{"formula": "cubic Hf3InN", "sg": "#221", "xc": "r2SCAN", "conventional cell volume [Å³]": 87.77, "number of atoms in the cell": 5, "volume per atom [Å³]": 17.55}
{"formula": "orthorhombic silver pyrovanadate", "sg": "#61", "xc": "B3LYP", "remark": "it relaxed far from the starting structure", "conventional cell volume (Z = 16) [Å³]": 3555, "volume per atom [Å³]": 17.09}
{"formula": "WMo7Re", "sg": "C2/m", "xc": "r2SCAN", "conventional cell volume (Z = 4) [Å³]": 560.9}
{"formula": "orthorhombic Se4TaW", "sg": "#65", "xc": "PBEsol", "conventional cell volume [Å³]": 260.7, "number of atoms in the cell": 12}
{"formula": "cubic indium(I) oxide", "sg": "#224", "xc": "PBEsol", "conventional cell volume (Z = 2) [Å³]": 125.9, "volume per atom [Å³]": 20.99}
{"formula": "rutile hafnium dioxide", "sg": "#136", "xc": "PBEsol", "conventional cell volume (6 atoms) [Å³]": 74.02}
{"formula": "ZrCoH3", "sg": "Cmcm", "xc": "r2SCAN", "conventional cell volume (Z = 4) [Å³]": 159.8, "volume per atom [Å³]": 7.990}
{"formula": "trigonal CdSSeZn", "sg": "#156", "xc": "PBE", "conventional cell volume (4 atoms) [Å³]": 99.11, "volume per atom [Å³]": 24.78}